{"compound": "Nb2UCsO8", "space_group": "#164", "method": "r2SCAN+U", "electrons per atom (filled shells, Cs 5p)": 6.0, "band centre from the valence band top (filled shells, Cs 5p) [eV]": -6.66, "electrons per atom (filled shells, U 6d)": 1.5, "band centre from the valence band top (filled shells, U 6d) [eV]": -3.92, "electrons per atom (filled shells, U 5f)": 2.5, "band centre from the valence band top (filled shells, U 5f) [eV]": -1.65}
{"compound": "α-quartz SiO2", "space_group": "P3221", "system": "Al on Si's site next to Mg on Si's site", "method": "HSE06 hybrid DFT", "remark": "the host may rearrange around Al_Si–Mg_Si(+2); the host may rearrange around Al_Si–Mg_Si(+1)", "transition level above valence band (+2/+1) [eV]": 0.21, "transition level below conduction band (+2/+1) [eV]": 7.57}